## tetragonal InNbRh₂ (P4/mmm, No. 123)
r²SCAN results
distance to the convex hull: 28 meV atom⁻¹
crystal binding energy relative to isolated atoms: 5.42 eV atom⁻¹
DOS at EF: 0.58 per eV per atom
bare electronic specific heat coefficient γ: 5.44 mJ/(mol K²)
density ρ: 10.67 g/cm^3

## SrAu2Si2 (I4/mmm)
r²SCAN results
isochoric molar heat capacity at 50 K: 51.5 J/(mol K)
isochoric molar heat capacity at 100 K: 84.5 J/(mol K)
isochoric molar heat capacity at 200 K: 110.0 J/(mol K)
isochoric molar heat capacity at 298 K: 117.5 J/(mol K)
isochoric molar heat capacity at 600 K: 123.0 J/(mol K)
isochoric molar heat capacity at 1000 K: 124.0 J/(mol K)

## weberite-type NbNd₃O₇ (Pnma, No. 62)
r²SCAN results
entropy of lattice vibrations at 50 K: 21 J/(mol K)
entropy of lattice vibrations at 100 K: 69 J/(mol K)
entropy of lattice vibrations at 200 K: 167 J/(mol K)
entropy of lattice vibrations at 298 K: 248 J/(mol K)
entropy of lattice vibrations at 600 K: 418 J/(mol K)
entropy of lattice vibrations at 1000 K: 552 J/(mol K)

## BaSr2Ni (Cmcm)
r2SCAN+rVV10 results
distance to the convex hull: 115 meV atom⁻¹
crystal binding energy relative to isolated atoms: 2.66 eV atom⁻¹
DOS at EF: 0.53 per eV per atom
bare electronic specific heat coefficient γ: 5.00 mJ/(mol K²)
density ρ: 3.90 g/cm^3

## monoclinic Cl₂GeLa₆S₃ (C2/m, No. 12)
r2SCAN+rVV10 results
distance to the convex hull: 0.0 meV atom⁻¹
crystal binding energy relative to isolated atoms: 5.54 eV atom⁻¹
DOS at EF: 0.49 per eV per atom
bare electronic specific heat coefficient γ: 13.7 mJ/(mol K²)
density ρ: 5.66 g/cm^3

## orthorhombic Au₃Mn₂Zn (Cmmm, No. 65)
r²SCAN results
distance to the convex hull: 6 meV atom⁻¹
crystal binding energy relative to isolated atoms: 3.33 eV atom⁻¹
DOS at EF: 0.32 per eV per atom
bare electronic specific heat coefficient γ: 4.56 mJ/(mol K²)
density ρ: 13.08 g/cm^3
formation energy per atom including spin-orbit coupling: -0.314 eV atom⁻¹

## tetragonal AlNbTiW (P4mm, No. 99), (110) surface plane, 9.2 Å film
PBEsol+DMFT results
electronic specific-heat coefficient γ: 7.564 mJ/(mol K²)

## Y3Pt12Sb (P4/mmm)
r²SCAN results
distance to the convex hull: 35 meV atom⁻¹
crystal binding energy relative to isolated atoms: 6.03 eV atom⁻¹
DOS at EF: 0.52 per eV per atom
bare electronic specific heat coefficient γ: 19.8 mJ/(mol K²)
density ρ: 16.63 g/cm^3
formation energy per atom including spin-orbit coupling: -0.796 eV atom⁻¹

## trigonal Ni₂P₂Sc (P-3m1, No. 164)
PBEsol+DMFT results
electronic specific-heat coefficient γ: 13.455 mJ/(mol K²)

## tetragonal Al₅HfNi (P4/mmm, No. 123)
PBEsol+DMFT results
electronic specific-heat coefficient γ: 5.852 mJ/(mol K²)

## tetragonal Mg₂Rh₂Sr (P4/mbm, No. 127)
PBEsol+DMFT results
electronic specific-heat coefficient γ: 3.180 mJ/(mol K²)

## TiGaSi (Cmcm), +0.8% uniaxial strain along [010]
PBEsol+DMFT results
electronic specific-heat coefficient γ: 4.260 mJ/(mol K²)

## monoclinic tantalum nitride (TaN) (Pm, No. 6)
r2SCAN, harmonic, at constant volume results
CV(298 K) from r2SCAN harmonic phonons: 36.4 J/(mol K)
experimental value: TaN (phase not stated): heat capacity 42.7 J/(mol K) (298.15 K)

## Sr2ZnO3 (Pnma)
r²SCAN results
entropy of lattice vibrations at 50 K: 10.2 J/(mol K)
entropy of lattice vibrations at 100 K: 40.2 J/(mol K)
entropy of lattice vibrations at 200 K: 102.0 J/(mol K)
entropy of lattice vibrations at 298 K: 150.0 J/(mol K)
entropy of lattice vibrations at 600 K: 246.6 J/(mol K)
entropy of lattice vibrations at 1000 K: 321.0 J/(mol K)

## tetragonal Ga₃NbZr₄ (I4/mmm, No. 139)
PBEsol+DMFT results
electronic specific-heat coefficient γ: 6.848 mJ/(mol K²)

## trigonal C₂Sc₃Sn₂Ti (P3m1, No. 156)
r²SCAN results
distance to the convex hull: 36 meV atom⁻¹
crystal binding energy relative to isolated atoms: 5.59 eV atom⁻¹
DOS at EF: 0.40 per eV per atom
bare electronic specific heat coefficient γ: 7.44 mJ/(mol K²)
density ρ: 5.34 g/cm^3
formation energy per atom including spin-orbit coupling: -0.780 eV atom⁻¹